[DFT (PBEsol)] Sr2CdO3 [P-3m1]: unit-cell volume = 92.04 Å³, number of atoms in the cell = 6, volume per atom = 15.34 Å³
[PET-OMAD-S (machine-learned potential)] In2AlN3 [P3m1]: unit-cell volume = 165.5 Å³, number of atoms in the cell = 12, volume per atom = 13.79 Å³
[HSE06+D3] rock-salt EuTe [Fm-3m]: unit-cell volume = 271.6 Å³, number of atoms in the cell = 8
[r2SCAN+U] Rb4Cr2I7Br2 [Pm]: unit-cell volume (15 atoms) = 668.1 Å³
[r2SCAN+rVV10] vacancy-ordered double perovskite Cs2RuBr6: unit-cell volume = 1181 Å³, number of atoms in the cell = 36
[DFT (r2SCAN)] Cu3Se2 [P-421m]: unit-cell volume = 173.4 Å³, number of formula units Z = 2
[PET-OMat-S+D3(BJ) (machine-learned potential)] beta-beryllium monoxide: unit-cell volume (8 atoms) = 57.30 Å³
[DFT (LDA)] Ca2MgNAs [P4/mmm]: unit-cell volume = 91.81 Å³, number of formula units Z = 1
[r2SCAN+rVV10] RbHgI6 [C2/m]: unit-cell volume = 741.0 Å³, number of atoms in the cell = 16, volume per atom = 46.31 Å³
[PBE+D3(BJ)] MoReS3Se [P3m1]: unit-cell volume (6 atoms) = 105.1 Å³, volume per atom = 17.52 Å³
[DFT (PBEsol)] Ca2HfMnBi4 [P-4m2]: unit-cell volume = 215.1 Å³, number of formula units Z = 1
[PET-MAD-S 1.6 (machine-learned potential)] RhCu5 [Cmmm]: unit-cell volume (12 atoms) = 143.4 Å³
[DFT (LDA)] AlGeTe [R-3m]: unit-cell volume (hexagonal axes) = 490.4 Å³, number of atoms in the cell = 18
[DFT (r2SCAN)] PON [P41]: unit-cell volume = 147.1 Å³, number of formula units Z = 4
[r2SCAN+U] NaFe(SeO4)2 [C2/m]: unit-cell volume (24 atoms) = 320.6 Å³
[DFT (r2SCAN)] BaYCl5 [C2/c]: unit-cell volume = 722.4 Å³, number of atoms in the cell = 28, volume per atom = 25.80 Å³